Computed values

Crystal & Space group & Theory & Remark & Result \\
\hline
rhombohedral HfTaMoS$_6$ & No. 146 & mBEEF & another spin order may be lower & total spin moment per formula unit 2.99 μB \\
matlockite-type LaOCl & - & GGA-PBE & - & total spin moment 0.00 μB/formula unit \\
cubic perovskite SrRuO$_3$ & - & RPBE & not the ground state & total spin moment 1.98 μB per formula unit \\
tetragonal Zn$_2$OS & No. 122 & r²SCAN & - & net moment 0.00 μB/formula unit \\
tetragonal Mn$_2$FeAl & No. 123 & WC & another spin order may be lower & total spin moment 5.29 μB/formula unit \\
AgMg2GaS4 & I-42m & r²SCAN & - & magnetic moment 0.00 μB/formula unit \\
orthorhombic ScHfB$_4$ & No. 47 & r²SCAN & - & magnetic moment 0.00 μB per formula unit \\
Co4Al4SiGe3 & I4mm & r²SCAN & another spin order may be lower & total magnetic moment 2.18 μB/formula unit \\
orthorhombic Sr$_2$ZnInO$_5$ & No. 36 & r²SCAN & - & total magnetic moment per formula unit 1.00 μB \\
rhombohedral HfCo$_3$B$_2$ & No. 166 & GGA-PBE & - & total spin moment 0.00 μB/formula unit \\
rhombohedral Ag$_4$Ru$_4$O$_{13}$ & No. 166 & r²SCAN & the magnetic order is undecided & total magnetic moment 4.0 μB per formula unit \\
hexagonal HfAuBe & No. 194 & r²SCAN & - & total magnetization 0.00 μB per formula unit \\
InAg$_2$Dy & Fm-3m & PBEsol+SOC & other calculations of this phase find no net moment & total magnetization per formula unit 4.66 μB \\
cubic LaOs$_4$Sb$_{12}$ & No. 204 & HSEsol & - & total spin moment per formula unit 0.64 μB \\
hexagonal CoRh$_2$ & No. 194 & r²SCAN & - & total magnetization 0.00 μB per formula unit \\
orthorhombic GaHf$_2$SbO$_8$ & No. 71 & r²SCAN & - & magnetic moment 0.00 μB/formula unit \\